Simulation summary

- Sr₂HFCl₂ (space group P-4m2, no. 115): DFT-r2SCAN conduction-band effective mass 0.53 m₀
- CaTiCl₆ (space group R-3, no. 148): DFT-r2SCAN formation enthalpy -2.1 eV/atom
- amorphous La2Si2O7, electrons trapped by the film itself, mean over sites: DFT-HSE06 (remark: this method missed its lab check; a learned potential made the glass) E_vert(-1→0) referenced to the valence band maximum 3.81 eV, unrelaxed charge transition level, energy below E_CBM, -1 → 0 in the -1 geometry 2.03 eV, E_vert(-2→-1) referenced to the valence band maximum 2.64 eV, unrelaxed charge transition level, energy below E_CBM, -2 → -1 in the -2 geometry 3.19 eV
- orthorhombic BiTaO₄: DFT-r2SCAN conduction-band effective mass 1.10 m₀
- Ta₃Nb₄W (space group P4/mmm, no. 123): DFT-r2SCAN formation enthalpy 0.0 eV/atom
- Zr2Fe2GeSi (space group P-6): DFT-r2SCAN largest site-resolved magnetic moment 2.39 μ_B, saturation magnetization 0.00 T, magnitude of the spin polarisation of the Fermi-level density of states 0.00 %, magnetic energy difference ΔE = E_other − E_FM (lowest-energy other order) -72 meV per magnetic atom
- Ti₂VAlC (space group P4/mmm, no. 123): DFT-r2SCAN density of electronic states at ε_F 0.26 per eV per atom
- Ga4SnSb2Te (space group I-42m), holes: r²SCAN+SOC (remark: The undoped crystal's own electrons and holes change the coefficient by 10 μV/K or more up to 10¹⁸ per cm³ at 600 K and up to 10¹⁹ at 900 K, and the second set's often at heavier doping and lower temperature too. Those values, of which some even have their sign reversed, hang on the gap, and on giving electrons and holes the same relaxation time. r2SCAN usually makes a gap too narrow. HSE06 gives these bands a gap of 0.63 eV) (PF/τ)_max (300 K, abs(S) ≥ 100 μV/K) 4.3 ×10¹⁰ W/(m K² s), (PF/τ)_max (600 K, abs(S) ≥ 100 μV/K) 15 ×10¹⁰ W/(m K² s), (PF/τ)_max (900 K, abs(S) ≥ 100 μV/K) 36 ×10¹⁰ W/(m K² s)
- Cu₃AsSe₄ (space group P-43m, no. 215): DFT-PBEsol V/N 21 Å3/atom
- K₂LiRhBr₆ (space group P-3m1, no. 164): r²SCAN+SOC r2SCAN E_g w/ SOC 1.64 eV
- Sc₃AsTe₂ (space group C2/c, no. 15): DFT-r2SCAN first-neighbor distance r(Sc–As) 2.70 angstrom, first-neighbor distance r(Sc–Te) 2.89 angstrom
- PbS (space group Cmcm, no. 63): r²SCAN+rVV10 and r²SCAN vibrational frequency with the highest IR intensity 26 1/cm, integrated intensity of the strongest infrared absorption band 771 km/mol, summed IR intensity ΣI_IR 1756 km/mol, highest polar LO phonon frequency 269 1/cm; vs lab value: PbS (phase not stated): zone-centre LO phonon = 26.3 meV (4.2 K, tunnel diode conductance)
- V₃Rh/H-terminated diamond(001) stack: r²SCAN with HSE06 band edges (remark: this method failed its lab check) Φ_Bn 4.15 eV, Φ_Bp 1.15 eV
- Fe₃₁Si₁₂ (space group P321, no. 150): DFT-r2SCAN average atomic basin volume of iron from Bader analysis 11.0 Å^3, average atomic basin volume of silicon from Bader analysis 13.3 Å^3
- MgAl₂O₄ spinel, aluminum-on-magnesium antisite: DFT-HSE06 (remark: further charges may be stable) (+/0) donor level above the valence band 7.09 eV, (+/0) donor level below the conduction band 0.09 eV
- CsKPuBr₆ (space group Cc, no. 9): r²SCAN+U first-neighbor distance r(Pu–Br) 2.76 angstrom, first-neighbor distance r(K–Br) 3.47 angstrom, first-neighbor distance r(Cs–Br) 3.64 angstrom
- BaMgBiH (space group P3m1, no. 156): r²SCAN shifted to the HSE06 gap+SOC zero-frequency electronic refractive index 3.02, clamped-ion dielectric permittivity ε(∞) 9.09, index of refraction at 589 nm 3.93, optical birefringence (λ → ∞) 0.255, refractive-index anisotropy at 589 nm 0.546, E_onset (direct absorption, α = 1/μm) 1.85 eV
- K3CePu2Se6 (space group C2/m): r²SCAN+rVV10 shifted to the HSE06 gap refractive index at 589 nm approximately along c* 2.11, 589 nm refractive index along an indicatrix axis inclined at 4° to a 2.35, refractive index along the b axis at 589 nm 2.39
- BiSF (space group P6₃mc, no. 186): r²SCAN+D3(BJ) mass density 6.758 g/cm^3, ⟨d_NN⟩ 2.554 angstrom, lattice constant a 4.039 angstrom, cell parameter along the c axis 9.047 angstrom, shortest interatomic distance involving Bi 2.458 angstrom
- Tb2Te4O11 (space group C2/c): DFT-r2SCAN n(Tb 5d) per atom summed over filled states 1.2, centroid of the occupied Tb 5d PDOS (E_VBM = 0) -3.34 eV, n(Te 5s) per atom summed over filled states 1.3, centroid of the occupied Te 5s PDOS (E_VBM = 0) -8.07 eV, n(Te 5p) per atom summed over filled states 1.9, centroid of the occupied Te 5p PDOS (E_VBM = 0) -4.28 eV
- BaHTeI (space group P6₃mc, no. 186): DFT-PBEsol elastic tensor component C44 8.89 GPa
- hexagonal strontium(0001) on top of tetragonal Cu₂CdSiTe₄(110): r²SCAN+rVV10 (remark: this method failed a lab check: work of separation) ideal work of separation (W_sep) 1.67 J/m^2
- Zr₃Pt₄ (space group R-3, no. 148), neutral platinum vacancy, Wyckoff position 3a at (0, 0, 0), Pt-rich limit: DFT-r2SCAN unrelaxed formation energy E_f 1.80 eV, change in net magnetisation 0.0 μ_B
- Ag₂Ta₄O₁₁ (space group R-3c, no. 167), silver-on-tantalum antisite, 6b (0, 0, 0): r²SCAN with HSE06 band edges number of singly occupied orbitals in the +4 charge state 2, number of singly occupied orbitals in the -2 charge state 0.00, number of singly occupied orbitals in the -3 charge state 1, number of singly occupied orbitals in the -4 charge state 0.00